Calculated properties

CaLaAgS2Se (Cmcm) was studied in MACE-MPA-0 (machine-learned potential), where its softest optical mode frequency at q = 0 (negative if unstable) equals 43.28 1/cm. Ge3Pb (P-4m2) (lattice parameters set to SnGe3 values) was studied in OFR2, where its density of electronic states g(E) within roughly 0.2 eV on either side of the Fermi level equals 0.068 states/eV per atom. Within DFT-r2SCAN, Ba2Ga3Ge5 (P-4m2) (remark: metallic, and in good metals electrons carry most of the heat) is found to have a Pugh's ratio B/G of 2.07, a longitudinal sound velocity vL of 3.85 km/s, a transverse sound velocity of 2.08 km/s, a mean sound speed of 2.33 km/s, a Debye temp. of 243 K and a minimum lattice thermal conductivity κ_min of 0.55 W m-1 K-1. Within DFT-r2SCAN, Ba2Cr5S10 (P-1) is found to have a heat of formation of -1.35 eV/atom. weberite-type NbNd3O7 (Pnma) was studied in DFT-r2SCAN, where its Pugh's ratio B/G equals 1.84, its longitudinal sound velocity vL equals 5.77 km/s, its transverse sound velocity equals 3.24 km/s, its mean sound speed equals 3.60 km/s, its Debye temp. equals 439 K and its minimum lattice thermal conductivity κ_min equals 1.1 W m-1 K-1. NaMo2(PO4)3 (C2) was studied in r2SCAN+U, where its electric field gradient Vzz at Na equals -0.89 ×10²¹ V/m², its EFG asymmetry parameter η at the Na site equals 0.15, its modulus of the sodium nuclear quadrupole coupling e²Qq/h equals 2.23 MHz and its maximum sodium nuclear quadrupole resonance (NQR) frequency equals 1.12 MHz. C4V3W (P4/mmm) was studied in DFT-PBEsol, where its softest optical mode frequency at q = 0 (negative if unstable) equals 134.0 1/cm. Valence-band holes in B2S4Sr (R-3) was studied in HSE06 with spin–orbit coupling, where its peak thermoelectric power factor per relaxation time at 300 K equals 14 ×10¹⁰ W/(m K² s), its peak thermoelectric power factor per relaxation time at 600 K equals 21 ×10¹⁰ W/(m K² s) and its peak thermoelectric power factor per relaxation time at 900 K equals 23 ×10¹⁰ W/(m K² s).